crystal	space group	functional	result
α-Ga2O3	R-3c, No. 167	PBEsol	cell volume (hexagonal axes) 290.7 Å³; number of atoms in the cell 30; volume per atom 9.689 Å³
AlB4P5	R3m, No. 160	PET-OMat-S (machine-learned potential)	cell volume (hexagonal axes, 30 atoms) 396.9 Å³
Mg7Sn	P-6m2, No. 187	HSE06	cell volume 181.4 Å³; number of formula units Z 1
CsTiICl2	P4/mmm, No. 123	revPBE	cell volume (5 atoms) 168.0 Å³; volume per atom 33.60 Å³